formula; space group; theory; result
ordered Hf0.5Zr0.5S2; P-4m2; PET-OMAD-S (machine-learned potential); "cell volume V 119.6 Å³; number of atoms in the cell 6"
BaRh5As3; Cmcm; r2SCAN; "unit cell volume 640.8 Å³; number of formula units Z 4; volume per atom 17.80 Å³"
Ta2Co3Al3; P-4m2; PET-OMat-S (machine-learned potential); "unit cell volume 111.1 Å³; number of atoms in the cell 8; volume per atom 13.89 Å³"
MoCu; Pmma; PBEsol; "cell volume V 53.45 Å³; number of atoms in the cell 4"
h-terbium indate; -; r²SCAN+rVV10; "volume of the unit cell 420.0 Å³; number of formula units Z 6; volume per atom 14.00 Å³"
AgZnSbO4; I-4; PBEsol; cell volume V (Z = 2) 230.6 Å³
ordered Mg3Sb0.5As1.5; R-3m; r2SCAN; unit-cell volume (hexagonal axes, 30 atoms) 739.0 Å³
Sr2CuSO2; Immm; vdW-DF-C09; "unit cell volume 210.6 Å³; number of formula units Z 2"